r²SCAN+U gives Mg$_{2}$MnF$_{6}$ [#136] an electron band mass of 0.54 m_0.
r²SCAN predicts that VNi$_{2}$Pd$_{6}$ [#12] has an average volume per atom of 14 Å³ per atom.
r²SCAN gives a dilute Cu dopant in Sr$_{11}$Ga$_{4}$Sn$_{3}$ [#225] (remark: it replaces Sr; with a chemical potential of 0.0 eV for the replaced atom) a dissolution energy from the elemental solute of 0.05 eV.
r²SCAN predicts that NaCd$_{2}$ScF$_{8}$ [#65] has a ΔE$_{hull}$ of 37 meV atom⁻¹, an atomisation energy per atom of 4.33 eV/atom and a density ρ of 4.24 g/cm^3.
r²SCAN predicts that Mg$_{4}$Ga$_{5}$ [#12] has a ħω_p of 5.93 eV, a Fermi-surface rms average of v$_{F}$ of 9.60 ×10⁵ m/s, an interconnect figure of merit ρλ of 14.3 ×10⁻¹⁶ Ω m², an ω$_{p}$,min of 5.16 eV, a largest intraband plasma frequency of 6.69 eV and a ρλ product along the best axis of 11.6 ×10⁻¹⁶ Ω m².
r²SCAN predicts that Mo$_{2}$RhIr [#47] has a heat of formation of -0.3 eV/atom.
GGA-PBEsol gives CeNiIn [P-62m] a heat of formation of -0.4 eV/atom.
RPBE gives a Hf$_{3}$WC$_{4}$(201) slab [#65] (slab: large) an E$_{ads}$(H) from RPBE of 0.11 eV.
HSE predicts that a randomly substituted solid solution of CdGeP$_{1.792}$As$_{0.208}$ [#122] has a theoretical E$_{g}$ of 1.6 eV.
GGA-PBEsol predicts that TaNi$_{6}$Tl [#123] (remark: without LO-TO splitting) has a highest optical phonon frequency at Γ of 257 cm⁻¹.
r²SCAN gives sodium tetratungstate (Na$_{2}$W$_{4}$O$_{13}$) [#12] a m$_{e}$* along b of 0.31 m_0 and an electron effective mass along c of 1.6 m_0.
r²SCAN predicts that LuSbO$_{4}$ [#141] has an onset of the high-absorption region (α ≥ 10/μm) of 3.906 eV, a reflectance at 589 nm of 12.07 %, a n(589 nm) of 2.065, an Im(ñ) at 589 nm of 0.000, a n(193 nm) of 2.157 and an Im(ñ) at 193 nm of 0.295.
HSE gives Co on Al's site in amorphous Al2SiO5 (mean over sites) (remark: this method missed its lab check; a learned potential made the glass; HSE06 spreads holes too much in silica; only 1 of 6 sites gave a value) a vertical defect level above E$_{v}$, charge state -1 to -2 of 6.90 eV and a vertical charge transition level below the CBM, charge -1 to -2 of -1.16 eV.
r²SCAN gives the In$_{\mathrm{Ga}}$–O$_{\mathrm{As}}$ center in gallium arsenide (GaAs) an ε(+/-) − E$_{v}$ of 0.61 eV.
r²SCAN + spin-orbit coupling gives MgMnCu$_{4}$Al$_{2}$ [#123] an orbital moment of Cu for c-axis magnetisation of 0.002 μB and a m$_{L}$(Cu) with spins along the a direction of 0.002 μB.
r²SCAN gives NaCd$_{2}$AlF$_{8}$ [#65] a ΔE(VB1–VB2) of 0.12 eV.